1. orthorhombic arsenic pentaselenide (#43): r²SCAN G-modulus 5 GPa, Young's modulus 11 GPa
2. orthorhombic SnNb12Sb3 (#47): r²SCAN R at λ = 450 nm 55 %, R at λ = 550 nm 56 %, R at λ = 633 nm 56 %, R at λ = 650 nm 57 %
3. inverse spinel nickel manganite (#74): r2SCAN+U vibrational free energy F_vib at T = 50 K 68 meV atom⁻¹, vibrational free energy F_vib at T = 100 K 67 meV atom⁻¹, vibrational free energy F_vib at T = 200 K 60 meV atom⁻¹, vibrational free energy F_vib at T = 298 K 46 meV atom⁻¹, vibrational free energy F_vib at T = 600 K -32 meV atom⁻¹, vibrational free energy F_vib at T = 1000 K -192 meV atom⁻¹
4. orthorhombic ZnFe5Ti6 (#71): r²SCAN total magnetic moment per atom 0.12 μB/atom
5. triclinic C2H5Cd2N5O8S2 (#2): r2SCAN+rVV10 Bader volume averaged over Cd sites 14.5 Å3, Bader volume averaged over C sites 4.8 Å3, Bader volume averaged over O sites 14.6 Å3, Bader volume averaged over N sites 14.2 Å3, Bader volume averaged over H sites 2.8 Å3, Bader volume averaged over S sites 3.5 Å3
6. triclinic C24H34CoN2O10 (#2): r2SCAN+rVV10 total magnetic moment per atom 0.04 μB/atom
7. monoclinic VBaRbSe4 (#11): r2SCAN+rVV10 electric field gradient (EFG) V_zz at rubidium nuclei -1.35 ×10²¹ V/m², asymmetry parameter of the electric field gradient at Rb 0.80, magnitude of e²qQ/h at the Rb site 4.34 MHz, maximum rubidium nuclear quadrupole resonance (NQR) frequency 2.39 MHz, electric field gradient (EFG) V_zz at barium nuclei 5.90 ×10²¹ V/m², asymmetry parameter of the electric field gradient at Ba 0.99
8. beta-copper tetraborate: r²SCAN total magnetic moment per atom 0.00 μB/atom
9. tetragonal Ru5V4Nb (#123): r²SCAN (remark: metallic, and in good metals electrons carry most of the heat) Pugh's ratio B/G 2.59, compressional wave velocity 6.32 km s⁻¹, shear-wave speed c_s 3.19 km s⁻¹, Debye velocity 3.57 km s⁻¹, T_D 443 K, theoretical minimum κ_L 1.2 W/(m K)
10. Ba7Au2N2 (C2/m): r²SCAN DOS at the Fermi level (SOC included) 0.67 per eV per atom
11. tetragonal AlAgSiO4 (#82), holes in the valence band: r2SCAN + SOC (remark: The holes are so heavy that they may hop rather than move in bands, which the calculation assumes) max. power factor/τ (T = 300 K) 17 ×10¹⁰ W/(m K² s), max. power factor/τ (T = 600 K) 18 ×10¹⁰ W/(m K² s), max. power factor/τ (T = 900 K) 15 ×10¹⁰ W/(m K² s)
12. LaMg2MnGaP4 (Cm): r2SCAN+rVV10 mass density 3.62 g cm⁻³, signed distance to the hull of all other phases (positive above) 105 meV atom⁻¹, cohesive energy per atom 4.00 eV atom⁻¹
13. tetragonal RhTi2 (#139): r²SCAN B_0 174 GPa
14. HfZr2NbZn8 (R3m): r²SCAN normalized volume derivative of the magnetic moment, (V/M)(dM/dV) 0.81, incompressibility K 124 GPa
15. Ruddlesden–Popper Zr2Ba3O7, CB electrons: r2SCAN + SOC thermopower S with 1e+18 carriers/cm³ at 900 K -616 μV/K, thermopower S with 1e+19 carriers/cm³ at 900 K -418 μV/K, thermopower S with 1e+20 carriers/cm³ at 900 K -228 μV/K, thermopower S with 1e+21 carriers/cm³ at 900 K -97 μV/K
16. NaV6O11 (Cmc21): r2SCAN+U hole effective mass along [100] 3.6 m0, effective hole mass parallel to b 5.2 m0, hole effective mass along [001] 22 m0